Task: estimate the DFT (r2SCAN) result for C2 Si1 V5 [I4/mcm, #140].
Answer: ωp 3.35 eV, rms electron group velocity at EF 3.44 ×10⁵ m/s, ρ·λ 15.8 ×10⁻¹⁶ Ω m², ωp,min 3.12 eV, maximum plasma frequency 3.77 eV and product of bulk resistivity and mean free path (ρ0λ) along the optimal axis 13.3 ×10⁻¹⁶ Ω m²

Q: What does DFT (r2SCAN) give for Ta2V3Cr [R-3m]?
A: The density is 10.74 g cm⁻³, the mean nearest-neighbor separation is 2.616 Å, the a-axis lattice constant is 5.020 Å, the c is 12.04 Å and the avg. NN distance at the Ta site (16 neighbors) is 2.956 Å.

Q: What does r2SCAN+U give for Ag1 Al1 F6 Ni1 [P-31c, #163] (evaluated at temperature T = 600 K)?
A: The lattice component of thermal conductivity (κl) is 1.3 W m⁻¹ K⁻¹, the isotopically pure lattice thermal conductivity is 1.3 W m⁻¹ K⁻¹, the lattice thermal conductivity at a grain size of 100 nm is 1.2 W m⁻¹ K⁻¹, the phonon thermal diffusivity is 0.43 mm²/s, the heat capacity at constant volume (Cv) is 3.01 MJ/(m³ K) and the specific-heat-weighted anharmonic phonon linewidth in percent of frequency is 6.2.

Task: estimate the DFT (r2SCAN) result for Hf1 Nb1 Zr6 [Amm2, #38].
Answer: interband contribution to ε2 at 0.5 eV 101, interband contribution to ε2 at 0.75 eV 68, interband contribution to ε2 at 1 eV 54, interband contribution to ε2 at 1.25 eV 50, interband contribution to ε2 at 1.5 eV 39 and interband contribution to ε2 at 2 eV 24